Task: estimate the PBE+D3(BJ) result for Al2B2N3P (space group R3m).
Answer: unit cell volume (hexagonal axes, 24 atoms) 231.3 Å³

Q: What does PBEsol give for Ba2ScRuO6 (space group Fm-3m) (remark: not the ground state)?
A: The unit-cell volume (40 atoms) is 527.7 Å³.

Q: What does PBE give for Hg2SeTe (space group P3m1)?
A: The volume of the conventional unit cell is 135.7 Å³, the number of formula units Z is 1 and the volume per atom is 33.92 Å³.

Q: What does SevenNet-l3i5 (machine-learned potential) give for Cu2IrAg (space group C2/m)?
A: The unit cell volume is 113.9 Å³, the number of formula units Z is 2 and the volume per atom is 14.24 Å³.

Q: What does PBE give for Cs2PtP2 (space group Cmcm)?
A: The conventional cell volume (Z = 4) is 664.4 Å³ and the volume per atom is 33.22 Å³.

Task: estimate the r²SCAN result for PbOsF6 (space group P-1).
Answer: cell volume V 126.2 Å³ and number of atoms in the cell 8

Task: estimate the PBEsol result for CoFe (space group R-3m).
Answer: conventional cell volume (hexagonal axes) 64.49 Å³ and number of formula units Z 3

Q: What does PBE give for L10 NiZn?
A: The volume of the unit cell is 24.20 Å³, the number of atoms in the cell is 2 and the volume per atom is 12.10 Å³.